[r2SCAN+rVV10] Nb3TeBr3Cl4 (#156): E_hull = 15 meV/atom, atomization energy per atom = 4.29 eV/atom, D_calc = 4.61 g/cm3, E_form (SOC) = -1.330 eV/atom
[r2SCAN+rVV10] Cs3Pb2I2Br5 (I4/mmm): me* in the ab plane = 0.23 m₀, electron effective mass along c = 5.4 m₀
[hybrid DFT (HSE06)] Sr2LaCu3O7 (#47): magnitude of the largest Cu magnetic moment within atomic spheres = 0.67 μB
[hybrid DFT (HSE06)] WMoS2Te2 (#6), As_{Te} center (site 2 of 4), substituted fraction x = 1/8: computed largest gap near EF = 0.460 eV, computed HOMO-LUMO gap = 0.000 eV
[hybrid DFT (HSE06)] Pb2Se11 (#4): computed bandgap = 1.64 eV
[DFT (r2SCAN)] Nb2Rh5 (#65): net magnetic moment μ = 0.00 Bohr magnetons per atom
[DFT (r2SCAN)] Zn4In8Se15S (#1): compression modulus = 35 GPa
[MACE-MPA-0 (machine-learned potential)] Au4Ag5 (#139): heat of formation = -0.05 eV/atom
[r2SCAN shifted to the HSE06 gap] MgZnPtO4 (Imma): n (E ∥ a, λ = 589 nm) = 2.15, RI at 589 nm (along b) = 2.30, refractive index n in the crystallographic c direction at λ = 589 nm = 2.25
[DFT (r2SCAN)] Ca2MgSbO6 (#14): resistivity × MFP, worst axis = 106 ×10⁻¹⁶ Ω m², degree of transport spin polarisation = -100 %
[HSE06+SOC] Sb2TeSe2 (#160), free holes: Seebeck coefficient (1e+18 cm⁻³ doping, 900 K) = 78 μV/K, Seebeck coefficient (1e+19 cm⁻³ doping, 900 K) = 308 μV/K, Seebeck coefficient (1e+20 cm⁻³ doping, 900 K) = 268 μV/K, Seebeck coefficient (1e+21 cm⁻³ doping, 900 K) = 113 μV/K
[OFR2] NaBVO4 (#82) (remark: doubtful: it includes the strain energy of another functional's geometry): heat of formation = -2.31 eV/atom
[r2SCAN+U] Ag2MnTeO6 (#146): F_vib including zero-point energy at 50 K = 63 meV/atom, F_vib including zero-point energy at 100 K = 60 meV/atom, F_vib including zero-point energy at 200 K = 48 meV/atom, F_vib including zero-point energy at 298 K = 28 meV/atom, F_vib including zero-point energy at 600 K = -68 meV/atom, F_vib including zero-point energy at 1000 K = -252 meV/atom
[HISS] LiCu3TiTe4 (P-43m): lowest zone-centre optic mode frequency (negative when imaginary) = 57.06 cm⁻¹
[r2SCAN+rVV10] C8H12Br2O4 (P21/c), self-trapped hole: trapping energy E_trap = 0.22 eV, height of the level above the top of the valence band = 0.60 eV, strain energy of the distorted lattice = 0.38 eV, hopping activation energy Ea = 0.04 eV
[DFT (r2SCAN)] LiBC4N4 (#215): mean atomic volume = 16.6 Å³/atom
[DFT (r2SCAN)] YMgAu2 (#225): real part of the relative permittivity at 633 nm = -9.6, imaginary part of the dielectric function at 633 nm = 5.4
[r2SCAN with HSE06 band edges] Pb2ZrTiO6 (#99), V_{Ti} center (remark: further charges may be stable): transition level ε(4+/+) measured from the VBM = 0.52 eV, transition level ε(4+/+) measured down from the CBM = 2.96 eV, transition level ε(+/0) measured from the VBM = 0.56 eV, transition level ε(+/0) measured down from the CBM = 2.92 eV, transition level ε(0/4-) measured from the VBM = 0.81 eV, transition level ε(0/4-) measured down from the CBM = 2.67 eV
[DFT (r2SCAN)] Ti2Rh (#139): average Bader volume of Rh = 21.0 Å^3
[r2SCAN+rVV10] YNiSb(100) with a Te2SO7(010) overlayer: work of separation = 0.53 J/m^2, shortest nearest-neighbor distance across the interface = 2.30 Å, interface dipole (ID) = 1.07 eV
[r2SCAN+U] BaCo3O6 (#12): rate of change of the band gap with pressure = -21.6 meV/GPa, computed band gap volume deformation potential = 2.52 eV, computed direct-gap volume deformation potential aV = 2.55 eV, logarithmic volume derivative of the magnetic moment = 2.23, K = 117 GPa
[DFT (r2SCAN)] Hf2ZrIrN (#63): electric field gradient (EFG) Vzz at zirconium nuclei = 5.73 ×10²¹ V/m², EFG asymmetry parameter η at the Zr site = 0.10
[r2SCAN+rVV10] Fr2NaCmBr6 (Fm-3m): magnetic moment per Cm site = 6.72 μB
[DFT (r2SCAN)] TiSi2O6 (#15): Ti rms displacement from equilibrium along a, ⟨u_a²⟩^(1/2), at 298 K = 0.064 Å, r.m.s. amplitude of vibration of titanium parallel to the b axis at 298 K = 0.062 Å, u_rms,∥c(Ti, 298 K) = 0.067 Å, Si rms displacement from equilibrium along a, ⟨u_a²⟩^(1/2), at 298 K = 0.063 Å, r.m.s. amplitude of vibration of silicon parallel to the b axis at 298 K = 0.072 Å, u_rms,∥c(Si, 298 K) = 0.061 Å